Computed values

Q: What does hybrid DFT (HSE06) give for CrPd12Zn3 (P4/mmm) (remark: other calculations of this phase find no net moment)?
A: The total magnetic moment is 1.19 μB/formula unit.

Task: estimate the r²SCAN+rVV10 result for Tl5TeI3 (#1).
Answer: magnetic moment 0.00 μB per formula unit

Q: What does HSE06+D3 give for Sr2Bi2S5 (P-3m1)?
A: The magnetic moment is 0.00 μB/formula unit.

Q: What does r²SCAN+rVV10 give for Sn2Au (#164)?
A: The total magnetic moment per formula unit is 0.00 μB.